crystal; space group; system; theory; result
SrHgCl6; P-1; -; r2SCAN+rVV10; "energy above the convex hull 94 meV atom⁻¹; cohesive energy of the solid 2.69 eV atom⁻¹; ρ 3.69 g cm⁻³; E_form (SOC) -1.372 eV atom⁻¹"
CsB₃S₅; P1, No. 1; +3% strain along [100], no Poisson relaxation; HSE06; "computed minimum vertical band gap 3.659 eV; E_strain 4.103 meV atom⁻¹; uniaxial stress (tension positive) 1.738 GPa"